DFT results

formula & symmetry & method & result \\
\hline
Cu1 K1 Mg1 Se2 & P2/c, no. 13 & r2SCAN+rVV10 & EFG V$_{zz}$ (Se) 6.29 ×10²¹ V/m²; Se-site field-gradient asymmetry parameter 0.74 \\
Ni3 Ta1 Ti1 & C2/m, no. 12 & r²SCAN & number of 3d electrons per titanium atom in filled states 2.9; normalized first moment of the occupied Ti 3d projected density of states about E$_F$ -2.53 eV; number of 5d electrons per tantalum atom in filled states 4.2; normalized first moment of the occupied Ta 5d projected density of states about E$_F$ -3.05 eV; number of 3d electrons per nickel atom in filled states 8.8; normalized first moment of the occupied Ni 3d projected density of states about E$_F$ -2.55 eV \\
perovskite LiEuH$_3$ & - & r²SCAN & ε″ (interband, 0.5 eV) 4.6; ε″ (interband, 0.75 eV) 5.7; ε″ (interband, 1 eV) 5.4; ε″ (interband, 1.25 eV) 3.5; ε″ (interband, 1.5 eV) 2.2; ε″ (interband, 2 eV) 2.6 \\
V4W5Mo & C2/m & r²SCAN & cell volume per atom 14.8 Å³ per atom \\
LiPuClF4 & C2/m & r²SCAN & hole effective mass along [010] 8.9 m0; hole band mass in a direction inclined at 6° to [001] 10 m0; hole effective mass at 6 degrees from the direction perpendicular to the bc plane 44 m0 \\
CaF2-type uranium dinitride & - & the RPA on a second structure type (on r2SCAN's orbitals) & RPA total energy of the rutile-type polymorph relative to this structure 219 meV atom⁻¹; abs(ΔE$_{RPA}$) relative to the rutile phase 219 meV atom⁻¹ \\
F6 Ga1 La1 & R-3m, no. 166 & r²SCAN & valence-band hole effective mass within the ab plane 1.9 m0; hole effective mass along the c axis 12 m0 \\
Eu2AmMoO6 & P-1 & HSE & calculated band gap in one spin channel 4.78 eV \\